r2SCAN+U+rVV10 run on RbBaMoSCl4 (C2/m) finished: net spin moment = 0.00 Bohr magnetons per atom
rev-vdW-DF2 run on CaPb3S4 (Pm-3m) finished: mean atomic volume = 26.5 A^3/atom
HSE06 run on ZnAlAsSe (Pmm2) finished: mean atomic volume = 23.1 A^3/atom
r2SCAN+U run on Tl3MoBr5 (C2/m) finished: computed minimum vertical gap between the valence and conduction bands = 2.64 eV
r2SCAN+U run on MnMoF5 (C2/c) finished: maximum altermagnetic spin splitting = 0.44 eV, average altermagnetic spin splitting = 0.082 eV, E(lowest non-altermagnetic order) − E(lowest altermagnetic order) = 2.3 meV per magnetic atom
r2SCAN+rVV10 run on double perovskite Cs2NaScCl6 (Fm-3m) finished: E_f = -2.48 eV/atom
PBE run on LaIr2B2 (Fddd) finished: net spin moment = 0.00 Bohr magnetons per atom
r2SCAN run on Co2Pd6Pt (Cmmm) finished: theoretical density = 12.33 g/cm³, formation energy ΔEcp relative to the most competing phases = 4 meV/atom, cohesive energy (E_coh) = 4.46 eV/atom, electronic DOS g(EF) = 0.89 per eV per atom
PBEsol run on ordered Mg0.5Zn0.5O (R3m), (0001) in-plane biaxial strain of +1.2% finished: static dielectric constant ε0 = 8.0
r2SCAN run on Ni2TiRuO6 (R3) finished: mean atomic volume = 10.0 A^3/atom
PBE+D3(BJ) run on NbSSe (Pm), isolated sheet, 2-layer finished: cleavage energy = 0.60 J/m^2
PBEsol run on ordered Sn0.5Si0.5O2 (P-421m) finished: computed band gap Eg = 1.98 eV
PET-OMAD-S (machine-learned potential) run on GeSi2 (P3m1) finished: bulk modulus K = 80 GPa
r2SCAN+rVV10 run on palladium phosphide sulfide (PdPS) (Pbcn) finished: E_f = -0.51 eV/atom
r2SCAN run on Ra2SrMoO6 (C2/m) finished: theoretical density = 7.44 g/cm³, cohesive energy (E_coh) = 5.56 eV/atom
r2SCAN run on CuPN2 (R-3m), (01-12) surface finished: specific surface energy = 1.08 J/m^2
PBE+D3(BJ) run on TaWS4 (Pmma), isolated sheet, 1 ML finished: cleavage energy = 0.57 J/m^2
r2SCAN+U+rVV10 run on Cs2MnPdBr6 (Fm-3m) finished: theoretical density = 5.01 g/cm³, formation energy ΔEcp relative to the most competing phases = 45 meV/atom
PW91 run on WMoS2Se2, sheet (remark: doubtful: it includes the strain energy of another functional's geometry) finished: E_f = -0.75 eV/atom
r2SCAN+rVV10 run on PbGa2Br4 (Cmmm) finished: E_f = -0.69 eV/atom
PBEsol run on CsAgPo (P4/nmm) finished: theoretical density = 6.84 g/cm³
PBEsol run on CdZnW2O8 (P2), (010) in-plane biaxial strain of -3% finished: effective mass of electrons = 1.42 m_e
r2SCAN run on CoZnGe (F-43m) finished: theoretical density = 7.60 g/cm³, cohesive energy (E_coh) = 3.28 eV/atom, electronic DOS g(EF) = 0.697 per eV per atom
G0W0 with the Bethe-Salpeter equation (from r2SCAN) run on Li6ZrWO8 (P2) finished: computed optical gap E_opt from G_0W_0 plus the Bethe-Salpeter equation = 4.52 eV, computed electron–hole binding energy counted in the optical gap E_opt = 1.23 eV